{"compound": "HfAl4C4", "space_group": "P-6m2", "method": "r2SCAN", "unit-cell volume [Å³]": 211.0, "number of atoms in the cell": 18}
{"compound": "ThCu₂P₂", "space_group": "P3̄m1", "method": "MACE-MPA-0 (machine-learned potential)", "unit-cell volume (Z = 1) [Å³]": 91.54}
{"compound": "B3 AlP", "method": "r²SCAN+D3(BJ)", "unit-cell volume (Z = 4) [Å³]": 161.9}
{"compound": "NpAsS", "space_group": "P4/nmm", "method": "PBEsol", "unit-cell volume (Z = 2) [Å³]": 115.0, "volume per atom [Å³]": 19.17}
{"compound": "CuSnSb", "space_group": "P3m1", "method": "PBEsol", "unit-cell volume [Å³]": 67.18, "number of atoms in the cell": 3}
{"compound": "YCoC", "space_group": "P4₂/mmc", "method": "PBEsol", "unit-cell volume [Å³]": 87.72, "number of atoms in the cell": 6}
{"compound": "Ta₂Cu", "space_group": "Fmmm", "method": "PBEsol", "unit-cell volume (12 atoms) [Å³]": 188.0}
{"compound": "Te2O2SeS", "space_group": "Pm", "method": "MACE-MPA-0+D3(BJ) (machine-learned potential)", "unit-cell volume (6 atoms) [Å³]": 123.1, "volume per atom [Å³]": 20.51}
{"compound": "Sr₃ZrO₅", "space_group": "P2₁", "method": "r2SCAN", "unit-cell volume (Z = 2) [Å³]": 296.8, "volume per atom [Å³]": 16.49}
{"compound": "In₆Ga₂Se₅S₃", "space_group": "Pm", "method": "PET-OMat-S+D3(BJ) (machine-learned potential)", "unit-cell volume [Å³]": 433.4, "number of formula units Z": 1}
{"compound": "Ta₄Cu₅", "space_group": "I4/mmm", "method": "r2SCAN", "unit-cell volume [Å³]": 266.1, "number of atoms in the cell": 18}
{"compound": "Ti3TaAl2N2", "space_group": "P3m1", "method": "r2SCAN", "unit-cell volume (Z = 1) [Å³]": 106.2}
{"compound": "K₃Ag₂AuF₆", "space_group": "C2/m", "method": "r²SCAN+D3(BJ)-ATM", "unit-cell volume [Å³]": 491.1, "number of atoms in the cell": 24, "volume per atom [Å³]": 20.46}
{"compound": "Na₄Ti₁₁O₂₄", "space_group": "Amm2", "method": "r²SCAN+rVV10", "unit-cell volume [Å³]": 985.1, "number of atoms in the cell": 78}
{"compound": "V3GeC", "space_group": "Cmcm", "method": "r2SCAN", "unit-cell volume [Å³]": 237.8, "number of atoms in the cell": 20, "volume per atom [Å³]": 11.89}
{"compound": "CdS", "space_group": "P63mc", "method": "Stillinger-Weber (force field)", "unit-cell volume [Å³]": 198.7, "number of formula units Z": 4}